DFT results

At the DFT (r2SCAN) level, YNiSb (F-43m) shows a theoretical band gap of 0.42 eV.